Simulation summary

- Ti2SnC MAX phase (P63/mmc): r2SCAN+D3 ΔH_f -0.83 eV/atom
- Nb₅Cr (Cmmm): PBEsol ΔH_f 0.06 eV/atom
- SrCrFeP₂ (I4̄m2): r2SCAN ΔH_f -0.79 eV/atom
- Cu₃TaS₃Te (R3m): BEEF-vdW ΔH_f -0.56 eV/atom
- Ba₂CaP₂ (P2₁/c): r2SCAN+rVV10 ΔH_f -1.31 eV/atom
- Tl₃ClBr₂ (P3̄m1): LDA (remark: doubtful: it includes the strain energy of another functional's geometry) ΔH_f -0.92 eV/atom
- Co₄Al₃Si (Im3̄m): RPA@PBEsol (remark: doubtful: it includes the strain energy of another functional's geometry) ΔH_f -0.44 eV/atom
- La₂YbSe₄ (I4̄2d): r2SCAN+rVV10 ΔH_f -2.34 eV/atom
- Bi4MoWO12 (Cm): PBEsol ΔH_f -1.74 eV/atom
- ZrTiNi₂Ge₄ (P4mm): r2SCAN ΔH_f -0.52 eV/atom
- Ca4Sb2S (I4/mmm): r2SCAN+rVV10 ΔH_f -1.48 eV/atom
- Al₄SiC₄ (Pnma): r2SCAN+rVV10 ΔH_f -0.21 eV/atom
- Fe₆GaSi (P4/mmm): r2SCAN ΔH_f -0.14 eV/atom
- Ti₃GeO (Pm3̄m): TM (remark: doubtful) ΔH_f -1.31 eV/atom
- La₂MgRhO₆ (P1̄): r2SCAN ΔH_f -2.79 eV/atom
- MgSe₂ (P3̄m1): r2SCAN (remark: doubtful: it includes the strain energy of another functional's geometry) ΔH_f -0.49 eV/atom
- Bi₂CoTiO₆ (Pm): r2SCAN+U ΔH_f -1.91 eV/atom
- Be2Pb2SSe3 (P3m1): HSE06 ΔH_f -0.56 eV/atom
- MgCdSi (F4̄3m): r2SCAN ΔH_f -0.03 eV/atom
- HgCd₇Te₈ (F4̄3m): r2SCAN+rVV10 ΔH_f -0.47 eV/atom
- SrNp₄O₁₂ (C2/m): r2SCAN+U ΔH_f -3.06 eV/atom
- Sc₅CoIr₄ (P4/mmm): r2SCAN ΔH_f -0.97 eV/atom
- La₃AgSi₂ (Pnma): r2SCAN ΔH_f -0.62 eV/atom
- Y₂NiP (Amm2): r2SCAN ΔH_f -1.07 eV/atom